Computed values

H-LaBO₃, Mg-on-La substitution, in the growth limit that most favours this defect / r2SCAN with HSE06 band edges (remark: further charges may be stable) / defect formation energy at mid-gap: 0.80 eV
HfRh2Fe in P4/mmm / PBEsol (remark: not the ground state) / softest optical mode frequency at q = 0 (negative if unstable): 128.8 cm⁻¹
Ga₂Pd₂TiMg in P3̄m1 / r2SCAN / formation energy from the elements: -0.59 eV atom⁻¹
ThY₂Rb₃S₆ in C2/m / r2SCAN+rVV10 / wavelength of the dip in R(λ): 710 nm / R at the reflectance dip: 7 %
Sr5As2P6 in C2/m, temperature: 600, bands: hse06, carriers: holes, doping: 19 / AMSET without the carriers' screening of phonons (r2SCAN's bands fitted to HSE06's, with spin-orbit coupling) / AMSET thermopower at 600 K for 10¹⁹ cm⁻³ hole doping: 452 μV K⁻¹ / peak thermoelectric power factor (PF) for holes calculated with AMSET at 600 K: 5.9 μW/(cm K²) / doping-optimised p-type AMSET power factor along the most favourable axis at 600 K: 7.8 μW/(cm K²) / best-to-worst-axis S²σ ratio at 600 K from AMSET, at the hole concentration that maximises the best-axis S²σ: 1.5 / figure of merit zT at 600 K and optimal hole doping, using an assumed value of κl: 0.29
2H-CuYO₂, Cu-on-Y antisite / r2SCAN with HSE06 band edges (remark: further charges may be stable) / number of unpaired electrons in the 0 charge state: 2 / number of unpaired electrons in the -1 charge state: 1 / number of unpaired electrons in the -2 charge state: 0.00 / number of unpaired electrons in the -4 charge state: 0.00
ScGe2TaO8 in I-4 / HSE06+BSE / binding energy of the lowest Q = 0 exciton: 0.721 eV / E_opt (first bright exciton): 4.554 eV / refractive index at 589 nm including excitonic effects: 2.233
GaInCa₂Se₅ in Cmc2₁ / r2SCAN+rVV10 / effective mass of electrons along the crystallographic a axis: 0.18 m0 / electron effective mass along the c axis: 0.56 m0 / conduction-band effective mass along b: 1.4 m0
Ba₂Zn₂GeSn in P6̄m2, uniaxial ε_[0001] = +3%, ε⊥ = 0 / r2SCAN / electronic density of states near the Fermi level (within about 0.2 eV): 0.253 states/eV per atom / uniaxial stress (tension positive): 1.869 GPa
monoclinic Ga₂O₃, defect pair of a C-on-O substitution and a Fe-on-Ga substitution / HSE06 / metastable transition level ε(4+/3+) measured from the VBM: 1.08 eV / metastable transition level ε(4+/3+) measured down from the CBM: 3.10 eV / metastable transition level ε(3+/2+) measured from the VBM: 2.51 eV / metastable transition level ε(3+/2+) measured down from the CBM: 1.67 eV / metastable transition level ε(2+/+) measured from the VBM: 2.33 eV / metastable transition level ε(2+/+) measured down from the CBM: 1.86 eV
rock-salt ScS in Fm-3m, (111) surface, ending in half a plane of S over Sc / r2SCAN / shift of the outer S atoms toward the vacuum, relative to the slab midplane: -0.07 Å
RhCo₂Si₂ in P4/mbm / r2SCAN / magnetization M: 0.00 Bohr magnetons per atom
Cs2Rb3KBr6 in C2/m / r2SCAN+rVV10 / 4p orbital population per Br atom (occupied states): 5.8 / centroid of the occupied Br 4p PDOS (E_VBM = 0): -0.36 eV
Cs2KPu3O12 in R-3m / r2SCAN / in-plane (ab) electron effective mass: 1.5 m0
RuCoNbSc in F4̄3m / r2SCAN / scandium site moment: -0.10 Bohr magnetons / niobium site moment: -0.09 Bohr magnetons / cobalt site moment: 1.47 Bohr magnetons / ruthenium site moment: 0.13 Bohr magnetons
BiRaO₃ in C2/m / r2SCAN / 6s orbital population per Bi atom (occupied states): 1.4 / centroid of the occupied Bi 6s PDOS (E_VBM = 0): -9.01 eV / 6p orbital population per Bi atom (occupied states): 1.2 / centroid of the occupied Bi 6p PDOS (E_VBM = 0): -4.82 eV / 2p orbital population per O atom (occupied states): 5.1 / centroid of the occupied O 2p PDOS (E_VBM = 0): -2.86 eV
P63mc BeO(0001)A on Cmc21 Mg2PN3(100) / r2SCAN+rVV10 with HSE06 band edges / barrier height for holes going from BeO to Mg₂PN₃: -3.56 eV / barrier height for electrons going from Mg₂PN₃ to BeO: 0.883 eV
Mn2Fe2Co in R-3m, (10-11) surface, 8.4 Å film / PBEsol (remark: doubtful) / electronic density of states near the Fermi level (within about 0.2 eV): 1.329 states/eV per atom / spin polarization near EF: -19.03 % / maximum site-projected spin moment: 2.652 Bohr magnetons
lithium niobate-type TiMgO₃, Mg vacancy defect / r2SCAN with HSE06 band edges / number of unpaired electrons in the +3 charge state: 1 / number of unpaired electrons in the +2 charge state: 0.00 / number of unpaired electrons in the +1 charge state: 1 / number of unpaired electrons in the 0 charge state: 0.00 / number of unpaired electrons in the -2 charge state: 0.00
GaZr₄C₃ in P6₃/mmc / r2SCAN / formation energy from the elements: -0.94 eV atom⁻¹
La8Ag2Sn in C2/m / r2SCAN / 5d orbital population per La atom (occupied states): 2.3 / EF-referenced center of mass of the occupied La 5d partial DOS: -1.11 eV / 4f orbital population per La atom (occupied states): 0.1 / EF-referenced center of mass of the occupied La 4f partial DOS: -0.83 eV / 4d orbital population per Ag atom (occupied states): 9.7 / EF-referenced center of mass of the occupied Ag 4d partial DOS: -5.16 eV
VMoS₃Te in P3m1 / rVV10 / softest optical mode frequency at q = 0 (negative if unstable): 24.30 cm⁻¹
IrRe in Pmma, (100)-oriented surface / r2SCAN / vacuum work function: 5.45 eV
AlAgBaF₆ in P312 / r2SCAN / in-plane (ab) electron effective mass: 0.60 m0 / electron effective mass along the c axis: 0.70 m0
SnBe₂GeAs₄ in I4̄, conduction-band electrons / r2SCAN + spin-orbit coupling (remark: The undoped crystal's own electrons and holes change the coefficient by 10 μV/K or more up to 10¹⁸ per cm³ at 900 K, and the second set's often at heavier doping and lower temperature too. Those values hang on the gap, and on giving electrons and holes the same relaxation time. r2SCAN usually makes a gap too narrow. HSE06 gives these bands a gap of 1.19 eV) / maximum power factor per unit relaxation time (PF/τ) at room temperature: 8.8 ×10¹⁰ W/(m K² s) / maximum power factor per unit relaxation time (PF/τ) at 600 K: 35 ×10¹⁰ W/(m K² s) / maximum power factor per unit relaxation time (PF/τ) at 900 K: 76 ×10¹⁰ W/(m K² s)
Al₂O₃ in Pm / r2SCAN + spin-orbit coupling / valence-band spin splitting: 1 meV / conduction-band spin splitting: 0.00 meV
PdRh₂Fe₃ in P4/mmm / r2SCAN (remark: metallic, and in good metals electrons carry most of the heat) / K/μ: 3.00 / longitudinal sound velocity: 5.38 km s⁻¹ / transverse speed of sound: 2.58 km s⁻¹ / vm: 2.91 km s⁻¹ / TD: 362 K / minimal lattice thermal conductivity (k_min): 1.0 W/mK
FeAcO₃ in Imma / r2SCAN+U / hull distance: 0.0 meV per atom / density ρ: 8.65 g/cm^3 / formation energy with SOC: -2.846 eV atom⁻¹
AlTlCs₂F₆ in Fm3̄m / r2SCAN / calculated band-gap energy: 6.08 eV
ZrHf₃S₈ in R3̄m, Zr self-interstitial, in the growth limit that most favours this defect / r2SCAN+rVV10 with HSE06 band edges (remark: further charges may be stable) / energy of formation for net charge +4 with the electron chemical potential at the VBM: -4.07 eV / energy of formation for net charge +3 with the electron chemical potential at the VBM: -3.15 eV / energy of formation for net charge +2 with the electron chemical potential at the VBM: -2.06 eV / energy of formation for net charge +1 with the electron chemical potential at the VBM: -0.79 eV
Sn₂Ti₅H₈ in P4/mmm / isotropic Eliashberg theory in PBEsol / superconducting transition temperature from isotropic Eliashberg theory: 0.8 K
CaMn2O4 in Pbcm / r2SCAN / spin magnetic moment of Mn: 3.19 Bohr magnetons [measured: ordered moment 3.6 μB (orthorhombic, for Mn, 4.2 K)]